{"formula": "Sr2Br3I", "sg": "P-6m2", "xc": "DFT (r2SCAN)", "unit cell volume [Å³]": 295.1, "number of atoms in the cell": 6}
{"formula": "SrPd5Pt3TlSi8", "sg": "P1", "xc": "DFT (r2SCAN)", "unit cell volume [Å³]": 322.2, "number of formula units Z": 1, "volume per atom [Å³]": 17.90}
{"formula": "AgAl2Se4", "sg": "P-42m", "xc": "AM05", "unit cell volume (7 atoms) [Å³]": 174.8}
{"formula": "Al2In2NP3", "sg": "Cm", "xc": "DFT (PBEsol)", "unit cell volume [Å³]": 316.5, "number of atoms in the cell": 16}
{"formula": "MgZrRuRh", "sg": "P-42m", "xc": "DFT (r2SCAN)", "unit cell volume (Z = 4) [Å³]": 257.2, "volume per atom [Å³]": 16.07}
{"formula": "Cd2SeTe", "sg": "Pmn21", "xc": "PET-MAD-S 1.6+D3(BJ) (machine-learned potential)", "unit cell volume [Å³]": 250.7, "number of atoms in the cell": 8}
{"formula": "YCu2AlGe", "sg": "I4mm", "xc": "DFT (r2SCAN)", "unit cell volume (10 atoms) [Å³]": 168.9}
{"formula": "Bi7ScGe8Te20", "sg": "P3m1", "xc": "r2SCAN+D4", "unit cell volume (Z = 1) [Å³]": 1127}
{"formula": "VO2F", "sg": "P1", "xc": "DFT (r2SCAN)", "unit cell volume (Z = 8) [Å³]": 374.7, "volume per atom [Å³]": 11.71}
{"formula": "AlCu2InO4", "sg": "P-3m1", "xc": "MACE-MPA-0 (machine-learned potential)", "unit cell volume [Å³]": 98.16, "number of formula units Z": 1}
{"formula": "MgLi2SiSTe3", "sg": "Cm", "xc": "hybrid DFT (HSE06)", "unit cell volume [Å³]": 435.3, "number of formula units Z": 2, "volume per atom [Å³]": 27.20}
{"formula": "β-Mg2Si", "xc": "hybrid DFT (HSE06)", "unit cell volume (12 atoms) [Å³]": 254.5}
{"formula": "HfNbSn", "sg": "I4/mmm", "xc": "SevenNet-0 (machine-learned potential)", "unit cell volume (12 atoms) [Å³]": 257.7}
{"formula": "Ba4O3F", "sg": "Pm-3m", "xc": "DFT (r2SCAN)", "unit cell volume (8 atoms) [Å³]": 168.9}
{"formula": "Ca2La4Hf2ON", "sg": "I4/mmm", "xc": "hybrid DFT (HSE06)", "unit cell volume [Å³]": 514.9, "number of formula units Z": 2}
{"formula": "SiGe", "sg": "P3m1", "xc": "DFT (PBEsol)", "unit cell volume [Å³]": 171.4, "number of formula units Z": 4}
{"formula": "NaAuF4", "sg": "I4/mcm", "xc": "DFT (PBE)", "unit cell volume (24 atoms) [Å³]": 360.6, "volume per atom [Å³]": 15.03}
{"formula": "LaAgH3", "sg": "Pm-3m", "xc": "DFT (r2SCAN)", "unit cell volume [Å³]": 61.00, "number of atoms in the cell": 5}
{"formula": "pyrochlore In2Ge2O7", "xc": "CHGNet 0.3.0 (machine-learned potential)", "unit cell volume [Å³]": 968.0, "number of atoms in the cell": 88}
{"formula": "Zr2AgCu3", "sg": "P3m1", "xc": "SevenNet-0 (machine-learned potential)", "unit cell volume (Z = 1) [Å³]": 104.4, "volume per atom [Å³]": 17.39}
{"formula": "CaHgIn", "sg": "P63/mmc", "xc": "DFT (r2SCAN)", "unit cell volume [Å³]": 154.4, "number of formula units Z": 2}
{"formula": "ScAlTa2O8", "sg": "Cmmm", "xc": "DFT (PBEsol)", "unit cell volume (Z = 2) [Å³]": 264.8}
{"formula": "MnNiP", "sg": "P-62m", "xc": "PET-OMat-S (machine-learned potential)", "unit cell volume [Å³]": 101.9, "number of atoms in the cell": 9}
{"formula": "ZrFe4Au", "sg": "F-43m", "xc": "hybrid DFT (HSE06)", "unit cell volume (24 atoms) [Å³]": 354.2}
{"formula": "Cu2ZnNiO5", "sg": "P1", "xc": "r2SCAN+U", "unit cell volume [Å³]": 98.10, "number of atoms in the cell": 9}
{"formula": "W4GeC", "sg": "P2/c", "xc": "DFT (PBEsol)", "unit cell volume (12 atoms) [Å³]": 181.9}
{"formula": "LiMnCl3", "sg": "R3c", "xc": "r2SCAN+U", "unit cell volume (hexagonal axes, 30 atoms) [Å³]": 614.4}
{"formula": "Al6O", "sg": "R-3m", "xc": "DFT (PBEsol)", "unit cell volume (hexagonal axes) [Å³]": 900.3, "number of atoms in the cell": 42}
{"formula": "orthorhombic ZnSiN2", "xc": "vdW-DF-cx", "unit cell volume (16 atoms) [Å³]": 165.3}
{"formula": "B3AlN2As2", "sg": "Cm", "xc": "MS-PBEl", "unit cell volume (16 atoms) [Å³]": 177.9}
{"formula": "SnSi2Ge3C2", "sg": "Pmm2", "xc": "DFT (r2SCAN)", "unit cell volume [Å³]": 129.0, "number of formula units Z": 1}
{"formula": "ScBiS2", "sg": "C2/c", "xc": "hybrid DFT (HSE06)", "unit cell volume [Å³]": 393.9, "number of atoms in the cell": 16, "volume per atom [Å³]": 24.62}